Computed values

According to r2SCAN+rVV10, C$_{10}$H$_{18}$N$_2$O$_3$ [P2$_1$] has an electron mass parallel to the b-axis of 12 m_0 and a m$_e$* along a of 20 m_0.

At the LDA (VWN) level, HfCu$_2$Al [P6$_3$/mmc] shows a N(E) within ~0.2 eV of E$_F$ of 0.340 states/eV per atom.